First-principles data

## Rh2SbTe2 (P63/mmc)
r2SCAN+rVV10 results
electric field gradient (EFG) Vzz at rhodium nuclei: -1.95 ×10²¹ V/m²
asymmetry parameter of the electric field gradient at Rh: 0.00
electric field gradient (EFG) Vzz at antimony nuclei: 16.6 ×10²¹ V/m²
asymmetry parameter of the electric field gradient at Sb: 0.00
magnitude of e²qQ/h at the Sb site: 218 MHz
highest Sb NQR frequency: 65.3 MHz

## K3RaBr4 (No. 194)
r2SCAN+rVV10 results
electric field gradient (EFG) Vzz at radium nuclei: 4.03 ×10²¹ V/m²
asymmetry parameter of the electric field gradient at Ra: 0.00